Calculated properties

1. NbPd<sub>2</sub>Te<sub>3</sub> [#11]: r²SCAN+rVV10 conventional cell volume (Z = 2) 295.2 Å³
2. Pb<sub>2</sub>ZrRuO<sub>6</sub> [#87]: PBE unit-cell volume 269.8 Å³, number of formula units Z 2
3. NbMo<sub>7</sub> [#225]: r2SCAN unit cell volume 516.8 Å³, number of formula units Z 4, volume per atom 16.15 Å³
4. TaPtCu<sub>4</sub> [#216]: LDA cell volume 295.4 Å³, number of formula units Z 4, volume per atom 12.31 Å³